Computed values

PBE run on hexagonal Ba3ZnSb2O9 (P6_3/mmc) finished: unit cell volume (30 atoms) = 446.1 Å³, volume per atom = 14.87 Å³
PBEsol run on Y3NiLiCuAl3 (P-62c) finished: unit cell volume (Z = 2) = 340.3 Å³, volume per atom = 18.91 Å³
PBEsol run on chalcopyrite magnesium germanium arsenide finished: unit cell volume = 394.8 Å³, number of formula units Z = 4, volume per atom = 24.67 Å³
HSE06 run on trigonal Pb2Sn2ZnTe5 (P3m1) finished: unit-cell volume = 332.9 Å³, number of atoms in the cell = 10
PET-OMAD-S (machine-learned potential) run on trigonal CaAl2PbSi (P3m1) finished: unit-cell volume (5 atoms) = 118.2 Å³, volume per atom = 23.65 Å³
r2SCAN run on orthorhombic MgHf3N (Cmcm) finished: conventional cell volume = 355.2 Å³, number of atoms in the cell = 20
PBEsol run on trigonal SnSi5 (P3m1) finished: conventional cell volume (6 atoms) = 135.1 Å³
PBEsol run on monoclinic Ti2Cd (C2/m) finished: unit cell volume = 105.6 Å³, number of atoms in the cell = 6
rev-vdW-DF2 run on orthorhombic TaPd (Pmma) finished: conventional cell volume (Z = 2) = 64.76 Å³
r2SCAN run on CsCl-type cesium auride (Pm-3m) finished: volume of the conventional unit cell = 78.45 Å³, number of atoms in the cell = 2, volume per atom = 39.22 Å³
r2SCAN run on orthorhombic La2PdCuSi4 (Amm2) finished: volume of the unit cell (16 atoms) = 307.4 Å³
MACE-MPA-0 (machine-learned potential) run on In2Au2Pd (P-3m1) finished: unit cell volume = 106.8 Å³, number of formula units Z = 1, volume per atom = 21.37 Å³
MACE-MPA-0 (machine-learned potential) run on tetragonal CuBiOTe (P4/nmm) finished: unit cell volume = 160.3 Å³, number of atoms in the cell = 8
r2SCAN run on V2BeB (Amm2) finished: volume of the unit cell = 77.84 Å³, number of atoms in the cell = 8
r2SCAN run on brannerite-type manganese metavanadate finished: volume of the conventional unit cell (Z = 2) = 200.7 Å³
MACE-MPA-0 (machine-learned potential) run on orthorhombic LuFeGe2 (Cmcm) finished: unit-cell volume = 287.2 Å³, number of atoms in the cell = 16